Simulation summary

Zr2TiNi2Pd2As4 (space group Pm); DFT-r2SCAN (remark: metallic, and in good metals electrons carry most of the heat); K/μ 2.22; longitudinal sound velocity 5.36 km/s; vt 2.84 km/s; mean sound speed 3.17 km/s; T_Debye 371 K; minimum lattice thermal conductivity κ_min 0.95 W/m-K
O₄Y₂Zn (space group #12); DFT-r2SCAN; K/μ 2.18; longitudinal sound velocity 6.35 km/s; vt 3.39 km/s; mean sound speed 3.78 km/s; T_Debye 467 K; minimum lattice thermal conductivity κ_min 1.3 W/m-K
Ge₄Se₉ (space group #29); r2SCAN+rVV10; K/μ 1.44; longitudinal sound velocity 2.52 km/s; vt 1.51 km/s; mean sound speed 1.67 km/s; T_Debye 162 K; minimum lattice thermal conductivity κ_min 0.33 W/m-K
ORuZr₆ (space group #2); DFT-r2SCAN (remark: metallic, and in good metals electrons carry most of the heat); K/μ 1.97; longitudinal sound velocity 5.48 km/s; vt 3.01 km/s; mean sound speed 3.36 km/s; T_Debye 373 K; minimum lattice thermal conductivity κ_min 0.89 W/m-K